First-principles data

## Bi3RuAl2O9 in P-3m1
PBEsol results
remark: another spin order may be lower
magnetic moment: 1.01 μB/formula unit